According to PBEsol, ZrCu in P4/nmm has a bulk resistivity at room temperature of 16.8 μΩ-cm. In the lab, ZrCu (amorphous) shows a resistivity of 178 μΩ cm (metallic glass).

At the PBEsol level, Os2Be7Si2B in R3m shows a bulk resistivity at room temperature of 58.8 μΩ-cm.

According to r²SCAN, Ba₃Al₂Ge₂ in Immm, #71 has a bulk resistivity at room temperature of 100.8 μΩ-cm.

According to r²SCAN, LaPdCd in P-62m, #189 has a bulk resistivity at room temperature of 52.2 μΩ-cm.

At the PBEsol level, B1 hafnium carbide ((110)-plane biaxial strain: +1%) shows a bulk resistivity at room temperature of 14.1 μΩ-cm. Measurements on unstrained HfC (rock salt, Fm-3m) find a resistivity of 45 μΩ cm.

According to PBEsol, rock-salt ScP in Fm-3m (remark: doubtful) has a bulk resistivity at room temperature of 12.1 μΩ-cm.

At the PBEsol level, SrPt in P6₃/mmc, #194 shows a bulk resistivity at room temperature of 21.1 μΩ-cm.

At the PBEsol level, Ta2VMoC2 in P3m1 shows a bulk resistivity at room temperature of 20.6 μΩ-cm.

At the r²SCAN level, HfTi₂C₃ in P-3m1, #164 shows a bulk resistivity at room temperature of 13.4 μΩ-cm.

At the PBEsol level, LuAu in Cmcm, #63 shows a bulk resistivity at room temperature of 23.2 μΩ-cm.

According to PBEsol, RuIrCuAg in P4mm has a bulk resistivity at room temperature of 8.0 μΩ-cm.

At the PBEsol level, Ta₂Si (ditantalum silicide) in I4/mcm, #140 shows a bulk resistivity at room temperature of 37.0 μΩ-cm. In experiments on Ta2Si (I4/mcm), the resistivity is 124 μΩ cm (293 K).

According to PBEsol, A15 V3Pt in Pm-3n (remark: doubtful) has a bulk resistivity at room temperature of 149.2 μΩ-cm.

According to PBEsol, face-centered cubic silver (at 4.5 gigapascals) has a bulk resistivity at room temperature of 1.5 μΩ-cm. In the lab, Ag (Fm-3m) at ambient pressure shows a resistivity of 1.63 μΩ cm (293 K).

According to PBEsol, hcp lutetium has a bulk resistivity at room temperature of 38.5 μΩ-cm. Measurements on Lu (P63/mmc) find a resistivity of 58.2 μΩ cm (hexagonal, 290 to 300 K).

At the PBEsol level, LiPt₇ in Fm-3m, #225 shows a bulk resistivity at room temperature of 9.6 μΩ-cm.

According to PBEsol, Nb₂AlC in P6₃/mmc, #194 (lattice fixed to that of Nb₂SC) has a bulk resistivity at room temperature of 16.7 μΩ-cm. As measured, unstrained Nb2AlC (211 MAX phase, P63/mmc) has a resistivity of 39 μΩ cm (300 K).

At the PBEsol level, fluorite-type PtAl2 in Fm-3m (at 1.5 GPa) shows a bulk resistivity at room temperature of 6.7 μΩ-cm.

According to PBEsol, Mo₂CSi in P-6m2, #187 has a bulk resistivity at room temperature of 20.8 μΩ-cm.

At the PBEsol level, LaRu₂As₂ in I4/mmm, #139 shows a bulk resistivity at room temperature of 57.5 μΩ-cm.

According to r²SCAN, Re₃Ni in P6₃/mmc, #194 has a bulk resistivity at room temperature of 9.2 μΩ-cm.

According to PBEsol, Sc₃PbN in Pm-3m, #221 has a bulk resistivity at room temperature of 35.1 μΩ-cm.

At the PBEsol level, MoCu in P4/mmm, #123 shows a bulk resistivity at room temperature of 10.2 μΩ-cm.

At the PBEsol level, CsCl-type CaCd shows a bulk resistivity at room temperature of 11.0 μΩ-cm.